First-principles data

r2SCAN+rVV10 gives LaSnAsO (P-3m1) a unit cell volume of 180.8 Å³ and a number of formula units Z of 2.

r²SCAN predicts that Sr2RhPtZn6 (Fm-3m) has a unit cell volume of 888.4 Å³ and a number of atoms in the cell of 40.

r2SCAN+rVV10 gives MgAl2PbO6 (P4/mmm) a unit cell volume (Z = 1) of 100.8 Å³.

BLYP predicts that body-centered cubic elemental potassium (remark: doubtful: the pseudopotential, basis or grid may have caused an error) has a unit cell volume (2 atoms) of 132.7 Å³.

PET-OMat-S (machine-learned potential) predicts that chalcopyrite ZnGeAs2 (I-42d) has a unit cell volume of 376.8 Å³ and a number of atoms in the cell of 16.

GGA-PBEsol predicts that FrRbK2BrCl3 (Pm) has a unit cell volume of 288.0 Å³, a number of atoms in the cell of 8 and a volume per atom of 36.00 Å³.

HSE gives ScSbNi2O6 (R3) (remark: not the ground state) a unit cell volume (hexagonal axes, Z = 3) of 324.5 Å³.

vdW-DF2 predicts that SrSbAs2 (C2/m) has a unit cell volume of 507.1 Å³ and a number of atoms in the cell of 16.

EAM (force field) gives Ni5Al7 (Amm2) (remark: doubtful: it relaxed to a cell whose proportions differ from the given one's by over 8%) a unit cell volume (24 atoms) of 346.7 Å³.

r2SCAN+D3(BJ)-ATM predicts that LuSc3O6 (R3) has a unit cell volume (hexagonal axes) of 361.1 Å³, a number of atoms in the cell of 30 and a volume per atom of 12.04 Å³.

WC predicts that Be2ZnHgSe4 (I-4) has a unit cell volume (16 atoms) of 332.3 Å³.

MACE-MPA-0 (machine-learned potential) gives MnFePd3Co3 (P2/m) a unit cell volume of 106.6 Å³, a number of formula units Z of 1 and a volume per atom of 13.32 Å³.

r²SCAN predicts that defect pyrochlore potassium tantalum oxide has a unit cell volume (80 atoms) of 1189 Å³.

r2SCAN+rVV10 gives K2BaNp2S7 (I4/mmm) a unit cell volume of 691.9 Å³ and a number of formula units Z of 2.

GGA-PBE gives LuMn3NiB (P6/mmm) a unit cell volume (Z = 2) of 155.6 Å³.

DFT-LDA predicts that ScSn (Cmcm) has a unit cell volume (Z = 4) of 177.9 Å³.

optB88-vdW gives CaB2C2 (I4/mcm) a unit cell volume (20 atoms) of 210.3 Å³ and a volume per atom of 10.51 Å³.

MACE-MPA-0 (machine-learned potential) gives KScSn2O6 (Pmm2) a unit cell volume (10 atoms) of 140.4 Å³.

HSE predicts that KRbS (P4_2/mmc) has a unit cell volume of 221.2 Å³ and a number of formula units Z of 2.

r2SCAN+U+rVV10 predicts that NiPuCl6 (C2/m) has a unit cell volume of 399.5 Å³ and a number of atoms in the cell of 16.

r2SCAN+rVV10 gives Mg2SeS (I-42d) a unit cell volume (16 atoms) of 387.4 Å³.

PET-OMat-S (machine-learned potential) predicts that CsK3Li2La2Cl12 (P-4m2) has a unit cell volume of 611.8 Å³ and a number of atoms in the cell of 20.

r²SCAN predicts that YIr4Ge6 (I-42m) has a unit cell volume (Z = 2) of 390.7 Å³.

r2SCAN+U predicts that KCrTi2O6 (C2/m) has a unit cell volume of 500.0 Å³ and a number of formula units Z of 4.

DFT-LDA gives Rh2PtIn (I4/mmm) a unit cell volume (8 atoms) of 119.4 Å³ and a volume per atom of 14.93 Å³.

HSE gives SrAg2S2 (I4/mmm) a unit cell volume (Z = 2) of 215.1 Å³.

GGA-PBEsol gives YAlP2 (P3m1) a unit cell volume (Z = 1) of 100.6 Å³.

GGA-PBEsol predicts that Ti3VMo4Pd4 (Amm2) has a unit cell volume (24 atoms) of 358.0 Å³.

r²SCAN predicts that Ca3Ga2Sn3O12 (I4_1/acd) has a unit cell volume of 2054 Å³, a number of atoms in the cell of 160 and a volume per atom of 12.84 Å³.

r2SCAN+rVV10 predicts that CuGaGeP3 (P2) has a unit cell volume (Z = 11) of 1230 Å³.

HSE gives Pd2TeO6 (P312) a unit cell volume of 105.8 Å³ and a number of formula units Z of 1.

r²SCAN gives Heusler Ni2MnSn (Fm-3m) a unit cell volume of 218.1 Å³, a number of formula units Z of 4 and a volume per atom of 13.63 Å³.